Calculated properties

BiScGeO5 (space group C2/c) by r²SCAN → formation energy -2.29 eV per atom
baddeleyite (ZrO2), Mg_Zr-Ta_Zr by HSE → binding energy (positive if they attract) (Mg_Zr(-2) + Ta_Zr(+1) → Mg_Zr–Ta_Zr(-1)) 0.51 eV, binding energy (positive if they attract) (Mg_Zr(-2) + Ta_Zr(0) → Mg_Zr–Ta_Zr(-2)) 0.11 eV
Ti6InSn2 (space group P-62m) by HSE → theoretical band gap 0.00 eV
WNi2Rh (space group Pmmn) by r²SCAN → interband ε2 (0.5 eV) 50, interband ε2 (0.75 eV) 46, interband ε2 (1 eV) 39, interband ε2 (1.25 eV) 42, interband ε2 (1.5 eV) 42, interband ε2 (2 eV) 44
P-3m1 HfS2(0001) on P-4m2 InGaP2(100) [zincblende (110)] by r²SCAN+rVV10 → work of separation 0.25 J/m², shortest distance across 3.14 Å, interface dipole 0.12 eV
Y3CuO6 (space group P-1), V_Cu by r²SCAN with HSE06 band edges → relaxation energy (hole capture at charge 0) 0.87 eV
Ba3CrN3 (space group P6_3/m), electron carriers by HSE06 + spin-orbit coupling → Seebeck coefficient at 900 K (doping 1e+18 per cm³) -21 μV/K, Seebeck coefficient at 900 K (doping 1e+19 per cm³) -21 μV/K, Seebeck coefficient at 900 K (doping 1e+20 per cm³) -22 μV/K, Seebeck coefficient at 900 K (doping 1e+21 per cm³) -4 μV/K
delafossite CuGaO2, temperature: 300 by r²SCAN+U → lattice thermal conductivity along c at 300 K by the Boltzmann equation in r2SCAN+U 36.27 W/(m K), rise in the lattice thermal conductivity in r2SCAN+U at 300 K with one isotope of each element 1.7 %
Ti5Sn2 (0001) surface (space group R-3m) by r²SCAN → surface energy 1.34 J/m²
In3Al2PAs4 (space group R3m) by PET-MAD-S 1.6 (machine-learned potential) → formation energy -0.45 eV per atom
Y3IrPt2In2Sn (space group Amm2) by r²SCAN → electrons per atom (filled shells, Y 4d) 2.0, band centre from the Fermi level (filled shells, Y 4d) -2.59 eV, electrons per atom (filled shells, Ir 5d) 8.1, band centre from the Fermi level (filled shells, Ir 5d) -2.44 eV, electrons per atom (filled shells, Pt 5d) 9.0, band centre from the Fermi level (filled shells, Pt 5d) -3.38 eV
Ba2Pd6ZnAs (space group C2/m) by r²SCAN → formation energy -0.62 eV per atom
amorphous W72Y15N13 by r²SCAN (remark: a learned potential made the glass) → density 14.211 g/cm³, formation energy 0.125 eV/atom
double perovskite Cs2AgScBr6 by r²SCAN+rVV10 → theoretical band gap 3.18 eV
Ba2In2Ge2As (space group C2/m) by r²SCAN → field gradient Vzz (As) 19.7 ×10²¹ V/m², field gradient's asymmetry (As) 0.07, quadrupole coupling size (As) 148 MHz, highest NQR line (As) 74.3 MHz
La4FeBi2 (space group I4/mmm) by r²SCAN+rVV10 → formation energy -0.68 eV per atom
Nb2AuAl3 (space group P63/mmc) by r²SCAN → nearest neighbours (Al–Al) 2.52 Å, nearest neighbours (Au–Al) 2.56 Å, nearest neighbours (Nb–Nb) 2.88 Å
AgZnInSe3 (space group C2221) by r²SCAN+rVV10 → formation energy -0.59 eV per atom
SrLaSbTe (space group R3m), La on Sr's site by HSE → transition level above valence band (+1/0) 0.90 eV, transition level below conduction band (+1/0) 0.01 eV
VNb (space group Cmmm) by r²SCAN+D3(BJ)-ATM → volume 15.6 Å³ per atom
monoclinic HfO2, In_Hf-Zr_Hf by PBE0 (remark: the host may rearrange around In_Hf(+1)) → binding energy (positive if they attract) (In_Hf(+1) + Zr_Hf(0) → In_Hf–Zr_Hf(+1)) -0.03 eV
BaPd4F12 (space group Im-3m) by r²SCAN → log moment slope with log volume 1.11, hydrostatic bulk modulus 88.3 GPa
Ti6Nb5Pd (space group Immm) by r²SCAN → density 6.97 g/cm³
Mg4In3Sn (space group Pmma) by r²SCAN → field gradient Vzz (Sn) -7.33 ×10²¹ V/m², field gradient's asymmetry (Sn) 0.79
KMn3 (space group P6_3/mmc) by r²SCAN → largest atomic moment 3.97 μB, magnetisation 0.00 T, size of the spin polarisation at Fermi level 0.00 %, lead of parallel spins over the best other order -143 meV per magnetic atom
Ge3S4Se2 (space group P3m1) by rVV10 → lowest optical phonon at the zone centre (negative if imaginary) 21.76 cm⁻¹
Sr2ZnZrS5 (space group Cmc2_1) by r²SCAN → strongest infrared line 144 cm-1, strongest infrared line's intensity 1224 km/mol, total infrared intensity 4508 km/mol, highest polar longitudinal frequency 360 cm-1
WRh3 (space group Pmmn) by r²SCAN → electrons per atom (filled shells, W 5d) 4.7, band centre from the Fermi level (filled shells, W 5d) -3.35 eV, electrons per atom (filled shells, Rh 4d) 8.2, band centre from the Fermi level (filled shells, Rh 4d) -3.30 eV
Pnma NiSi(001) on R-3 TiNb3O6(11-20) by r²SCAN+rVV10 (remark: this method failed a lab check: work of separation) → work of separation 1.13 J/m²
MnTi3S8 (space group R-3m) by r²SCAN+rVV10 → field gradient Vzz (Mn) -1.98 ×10²¹ V/m², field gradient's asymmetry (Mn) 0.03, quadrupole coupling size (Mn) 15.8 MHz, highest NQR line (Mn) 4.73 MHz, field gradient Vzz (Ti) -1.74 ×10²¹ V/m², field gradient's asymmetry (Ti) 0.21
Li2Ti2CoRhSn2 (space group P-4m2) by r²SCAN → volume 14.7 Å³ per atom
ordered Sr0.75Ca0.25Zn (space group P4/mmm) by r²SCAN → formation energy -0.17 eV per atom